Simulation summary

According to r2SCAN+rVV10, Y₂CuTe₄ (yttrium copper telluride) (Fd3̄m) has an E_hull of 91 meV per atom, an energy of cohesion of 4.40 eV/atom, a total DOS at the Fermi energy of 0.39 per eV per atom, an unrenormalised electronic heat capacity coefficient of 6.51 mJ/(mol K²), a crystal density of 5.62 g/cm³ and a formation energy with SOC of -1.135 eV/atom.

According to r2SCAN, the Ba-Au-Ga compound BaAu₁₁Ga (C2/m) has an E_hull of 19 meV per atom, an energy of cohesion of 3.53 eV/atom, a total DOS at the Fermi energy of 0.26 per eV per atom, an unrenormalised electronic heat capacity coefficient of 8.1 mJ/(mol K²), a crystal density of 15.45 g/cm³ and a formation energy with SOC of -0.251 eV/atom.

According to r2SCAN, Cu3Al14S24 (Cm) has an E_hull of 56 meV per atom, an energy of cohesion of 4.31 eV/atom, a total DOS at the Fermi energy of 0.21 per eV per atom, an unrenormalised electronic heat capacity coefficient of 20.1 mJ/(mol K²) and a crystal density of 3.02 g/cm³.

At the r2SCAN level, Ag₂AlBSe₄ (I4̄) shows an isochoric heat capacity CV at T = 50 K of 68.8 J/(mol K), an isochoric heat capacity CV at T = 100 K of 118.4 J/(mol K), an isochoric heat capacity CV at T = 200 K of 161.6 J/(mol K), an isochoric heat capacity CV at T = 298 K of 178.4 J/(mol K), an isochoric heat capacity CV at T = 600 K of 193.6 J/(mol K) and an isochoric heat capacity CV at T = 1000 K of 197.6 J/(mol K).

At the r2SCAN level, the Ca-Pd-Cu compound CaPd₃Cu₈ (P3m1) shows an E_hull of 87 meV per atom, an energy of cohesion of 3.92 eV/atom, a total DOS at the Fermi energy of 0.34 per eV per atom, an unrenormalised electronic heat capacity coefficient of 9.7 mJ/(mol K²) and a crystal density of 8.91 g/cm³.

According to r2SCAN, Dy3NiSi2 (Pnma) has an E_hull of 0.0 meV per atom, a total DOS at the Fermi energy of 0.41 per eV per atom, an unrenormalised electronic heat capacity coefficient of 5.76 mJ/(mol K²), a crystal density of 7.72 g/cm³ and a net non-4f magnetic moment of 0.87 μB per formula unit.

At the r2SCAN level, the Au-Cu-Sn compound Au₂CuSn (R3m) shows an E_hull of 95 meV per atom, an energy of cohesion of 3.50 eV/atom, a total DOS at the Fermi energy of 0.32 per eV per atom, an unrenormalised electronic heat capacity coefficient of 3.00 mJ/(mol K²), a crystal density of 12.64 g/cm³ and a formation energy with SOC of 0.000 eV/atom.

According to r2SCAN, the Ba-Pd-In compound Ba₂Pd₂In (Fdd2) has an E_hull of 10 meV per atom, an energy of cohesion of 3.58 eV/atom, a total DOS at the Fermi energy of 0.69 per eV per atom, an unrenormalised electronic heat capacity coefficient of 8.15 mJ/(mol K²) and a crystal density of 6.96 g/cm³.

According to r2SCAN, KCuO (I4/mmm) has a lattice vibrational entropy at 50 K of 10.2 J/(mol K), a lattice vibrational entropy at 100 K of 32.1 J/(mol K), a lattice vibrational entropy at 200 K of 66.6 J/(mol K), a lattice vibrational entropy at 298 K of 90.9 J/(mol K), a lattice vibrational entropy at 600 K of 139.2 J/(mol K) and a lattice vibrational entropy at 1000 K of 176.4 J/(mol K).

At the r2SCAN level, Ba₃Co₄Si₁₆ (barium cobalt silicide) (I4/mmm) shows an E_hull of 215 meV per atom, an energy of cohesion of 4.51 eV/atom, a total DOS at the Fermi energy of 0.57 per eV per atom, an unrenormalised electronic heat capacity coefficient of 31.1 mJ/(mol K²) and a crystal density of 4.61 g/cm³.

According to r2SCAN+rVV10, La2SeS (P4/mmm) has an E_hull of 22 meV per atom, an energy of cohesion of 5.91 eV/atom, a total DOS at the Fermi energy of 0.60 per eV per atom, an unrenormalised electronic heat capacity coefficient of 5.68 mJ/(mol K²) and a crystal density of 6.04 g/cm³.

At the r2SCAN level, the Mg-Ti-Ni-Rh compound MgTiNiRh (F4̄3m) shows an E_hull of 76 meV per atom, an energy of cohesion of 4.64 eV/atom, a total DOS at the Fermi energy of 0.72 per eV per atom, an unrenormalised electronic heat capacity coefficient of 6.76 mJ/(mol K²) and a crystal density of 6.93 g/cm³.

At the r2SCAN level, Sc₂Rh₅P₂ (scandium rhodium phosphide) (P4/mmm) shows an E_hull of 17 meV per atom, an energy of cohesion of 5.71 eV/atom, a total DOS at the Fermi energy of 0.39 per eV per atom, an unrenormalised electronic heat capacity coefficient of 8.19 mJ/(mol K²) and a crystal density of 8.27 g/cm³.

At the PBEsol+DMFT level, the Co-Ni-Cu compound Co₃NiCu₂ (Pm) shows a coefficient of the T-linear term in the electronic heat capacity of 175.20 mJ/(mol K²).

At the r2SCAN level, La₃Pd₄As₄ (lanthanum palladium arsenide) (Immm) shows an E_hull of 35 meV per atom, an energy of cohesion of 4.80 eV/atom, a total DOS at the Fermi energy of 0.35 per eV per atom, an unrenormalised electronic heat capacity coefficient of 9.2 mJ/(mol K²) and a crystal density of 8.11 g/cm³.

According to r2SCAN+rVV10, defect chalcopyrite ZnGa₂Te₄ has a lattice vibrational entropy at 50 K of 49.0 J/(mol K), a lattice vibrational entropy at 100 K of 120.4 J/(mol K), a lattice vibrational entropy at 200 K of 221.9 J/(mol K), a lattice vibrational entropy at 298 K of 287.7 J/(mol K), a lattice vibrational entropy at 600 K of 407.4 J/(mol K) and a lattice vibrational entropy at 1000 K of 496.3 J/(mol K).

According to r2SCAN, HfPd₅P (hafnium palladium phosphide) (P4/mmm) has an E_hull of 0.0 meV per atom, an energy of cohesion of 5.07 eV/atom, a total DOS at the Fermi energy of 0.41 per eV per atom, an unrenormalised electronic heat capacity coefficient of 6.79 mJ/(mol K²), a crystal density of 11.32 g/cm³ and a formation energy with SOC of -0.745 eV/atom.

At the PBEsol+DMFT at 600 K with a fixed double counting level, TiCuSi (titanium copper silicide) (Pnma) shows a magnetic-ion character at the poorer band edge in DMFT, set to 0 if gapless or if a wide band determines the gap of 0.00 % and an electronic heat capacity coefficient by DMFT of 5.13 mJ/(mol K²).

According to PBEsol+DMFT, Cr₂TaNbC₄ (chromium tantalum niobium carbide) (Imma) (Imma ordering, 46% unlike pairs) has a coefficient of the T-linear term in the electronic heat capacity of 47.000 mJ/(mol K²).

According to r2SCAN+rVV10, LiClO₄·3H₂O (P6₃mc) has an isochoric heat capacity CV at T = 50 K of 40 J/(mol K), an isochoric heat capacity CV at T = 100 K of 90 J/(mol K), an isochoric heat capacity CV at T = 200 K of 164 J/(mol K), an isochoric heat capacity CV at T = 298 K of 210 J/(mol K), an isochoric heat capacity CV at T = 600 K of 274 J/(mol K) and an isochoric heat capacity CV at T = 1000 K of 309 J/(mol K).

According to r2SCAN, the Sr-Sc-Pd compound SrScPd (P4/nmm) has an E_hull of 68 meV per atom, an energy of cohesion of 3.85 eV/atom, a total DOS at the Fermi energy of 0.91 per eV per atom, an unrenormalised electronic heat capacity coefficient of 6.42 mJ/(mol K²) and a crystal density of 4.72 g/cm³.

According to PBEsol+DMFT, the Er-Ti-Ga compound ErTi₂Ga₄ (I4/mmm) has a coefficient of the T-linear term in the electronic heat capacity of 16.534 mJ/(mol K²).

At the r2SCAN level, the Ag-Ga-Sn compound AgGaSn (P4/nmm) shows an E_hull of 135 meV per atom, an energy of cohesion of 2.86 eV/atom, a total DOS at the Fermi energy of 0.36 per eV per atom, an unrenormalised electronic heat capacity coefficient of 2.55 mJ/(mol K²), a crystal density of 7.89 g/cm³ and a formation energy with SOC of 0.131 eV/atom.

When Ta3P (P42/n) is measured, the density is 14.746 g/cm³ (X-ray). At the r2SCAN level, Ta₃P (tantalum phosphide) (P4₂/n) shows an E_hull of 0.0 meV per atom, an energy of cohesion of 7.48 eV/atom, a total DOS at the Fermi energy of 0.50 per eV per atom, an unrenormalised electronic heat capacity coefficient of 4.72 mJ/(mol K²), a crystal density of 14.68 g/cm³ and a formation energy with SOC of -0.684 eV/atom.

According to r2SCAN, WMoSn (I4/mmm) has an E_hull of 47 meV per atom, an energy of cohesion of 5.58 eV/atom, a total DOS at the Fermi energy of 0.26 per eV per atom, an unrenormalised electronic heat capacity coefficient of 1.83 mJ/(mol K²), a crystal density of 11.81 g/cm³ and a formation energy with SOC of 0.051 eV/atom.

According to r2SCAN, the Mg-Al compound Mg₇Al₁₀ (R3̄m) has an E_hull of 85 meV per atom, an energy of cohesion of 2.75 eV/atom, a total DOS at the Fermi energy of 0.36 per eV per atom, an unrenormalised electronic heat capacity coefficient of 14.6 mJ/(mol K²) and a crystal density of 2.13 g/cm³.

At the PBEsol+DMFT level, the La-Ni-In compound La₄NiIn₃ (Pmm2) shows a coefficient of the T-linear term in the electronic heat capacity of 15.520 mJ/(mol K²).

At the r2SCAN level, Sn₅As₄P (I4/mmm) shows an E_hull of 37 meV per atom, an energy of cohesion of 3.15 eV/atom, a total DOS at the Fermi energy of 0.31 per eV per atom, an unrenormalised electronic heat capacity coefficient of 7.4 mJ/(mol K²), a crystal density of 6.59 g/cm³ and a formation energy with SOC of -0.029 eV/atom.

According to r2SCAN, AgAu5Zn8 (I-4) has an E_hull of 72 meV per atom, an energy of cohesion of 2.39 eV/atom, a total DOS at the Fermi energy of 0.28 per eV per atom, an unrenormalised electronic heat capacity coefficient of 9.2 mJ/(mol K²), a crystal density of 11.72 g/cm³ and a formation energy with SOC of -0.133 eV/atom.

At the r2SCAN level, SrAgTeF (P4/nmm) shows a lattice vibrational entropy at 50 K of 29.2 J/(mol K), a lattice vibrational entropy at 100 K of 70.8 J/(mol K), a lattice vibrational entropy at 200 K of 129.2 J/(mol K), a lattice vibrational entropy at 298 K of 166.8 J/(mol K), a lattice vibrational entropy at 600 K of 234.8 J/(mol K) and a lattice vibrational entropy at 1000 K of 285.6 J/(mol K).

At the r2SCAN level, the Sr-Au-In compound Sr₂AuIn₃ (Cm) shows an E_hull of 20 meV per atom, an energy of cohesion of 3.03 eV/atom, a total DOS at the Fermi energy of 0.49 per eV per atom, an unrenormalised electronic heat capacity coefficient of 6.84 mJ/(mol K²), a crystal density of 7.05 g/cm³ and a formation energy with SOC of -0.672 eV/atom.

According to r2SCAN+rVV10, CuBe₂GaTe₄ (copper beryllium gallium telluride) (I4̄2m) has a lattice vibrational entropy at 50 K of 35.2 J/(mol K), a lattice vibrational entropy at 100 K of 97.6 J/(mol K), a lattice vibrational entropy at 200 K of 194.4 J/(mol K), a lattice vibrational entropy at 298 K of 263.2 J/(mol K), a lattice vibrational entropy at 600 K of 394.4 J/(mol K) and a lattice vibrational entropy at 1000 K of 494.4 J/(mol K).